Sc₆GeSe₅ (C2/m) by DFT-PBEsol => unit cell volume 474.7 Å³, number of atoms in the cell 24
LaBiAl2O6 (P-3m1) by SevenNet-0 (machine-learned potential) => unit cell volume (Z = 1) 134.5 Å³
V6Mo3Mn2Cr (Cmmm) by HISS => unit cell volume (24 atoms) 307.8 Å³
MoV₂Ge₂ (P4/mbm) by TM => unit cell volume 141.9 Å³, number of formula units Z 2, volume per atom 14.19 Å³
RbLiSO4 (F-43m) by DFT-r2SCAN => unit cell volume (Z = 4) 452.7 Å³, volume per atom 16.17 Å³
Au2S (Pn-3m) by PET-MAD-S 1.6 (machine-learned potential) => unit cell volume 148.9 Å³, number of formula units Z 2
NiCoGeSi (Pmc2₁) by DFT-PBE => unit cell volume (Z = 2) 102.1 Å³
BiMnCuSe₃ (P2₁/m) by MACE-MPA-0 (machine-learned potential) (remark: not the ground state) => unit cell volume 278.8 Å³, number of atoms in the cell 12, volume per atom 23.23 Å³
YLaO₂Te (I4mm) by DFT-PBEsol => unit cell volume 200.9 Å³, number of atoms in the cell 10
FeMo₃Ta₂ (R3̄m) by DFT-PBEsol => unit cell volume (hexagonal axes) 282.0 Å³, number of atoms in the cell 18
Au₆AgBa₂ (C2) by DFT-r2SCAN => unit cell volume (Z = 16) 3540 Å³
GeS₂ (P4₂/nmc) by DFT (LDA) => unit cell volume (Z = 2) 125.7 Å³
SnHf₂Ca₃N₆ (C2/m) by DFT-PBEsol => unit cell volume (24 atoms) 308.7 Å³, volume per atom 12.86 Å³
Ga₃Sc₅ (P6₃/mcm) by r2SCAN+D4 => unit cell volume (16 atoms) 332.3 Å³, volume per atom 20.77 Å³
ZnGeTe (P3m1) by WC => unit cell volume 65.56 Å³, number of formula units Z 1
Hf2Ti5 (R-3m) by DFT-r2SCAN => unit cell volume (hexagonal axes) 799.7 Å³, number of atoms in the cell 42, volume per atom 19.04 Å³